Computed values

CdSeO₄ [Pmn2₁] by DFT-r2SCAN => ⟨q_Bader⟩(Cd) 1.46 e, ⟨q_Bader⟩(Se) 2.97 e, ⟨q_Bader⟩(O) -1.11 e